DFT results

Task: estimate the r²SCAN result for AlAm3S6 [Cmc21].
Answer: μ0M 0.87 T and P(EF) 100 %

Task: estimate the r²SCAN result for Rh4PdPt4 [I4/mmm].
Answer: μ0M 0.49 T and P(EF) 21 %